Formula & System & expt. & Functional & Computed lowest direct band-gap energy E$_{dir}$ [eV] \\
\hline
galena (lead sulphide) & biaxially strained by +3% in the (001) plane & unstrained PbS (rocksalt, Fm-3m): smallest direct gap = 0.41 eV (300 K, direct) & LAK & 1.313 \\